r2SCAN+rVV10 run on LiTlAg2Br6 in R3, no. 146 finished: electron effective mass m_n* (density of states) = 0.39 m_e, 300 K effective density of conduction-band states N_C = 6.1e+18 per cm³, energy difference between the first and second conduction bands = 2.83 eV, hole mass = 2.4 m_e, density-of-states mass m_d* for holes = 5.3 m_e, effective density of states in the valence band at 300 K = 3.1e+20 per cm³
r2SCAN+rVV10 run on Sr2ZnBi2 in Pbcm, no. 57 finished: electron effective mass m_n* (density of states) = 1.8 m_e, 300 K effective density of conduction-band states N_C = 6.3e+19 per cm³, energy difference between the first and second conduction bands = 0.00 eV, hole mass = 0.16 m_e, density-of-states mass m_d* for holes = 0.23 m_e, effective density of states in the valence band at 300 K = 2.7e+18 per cm³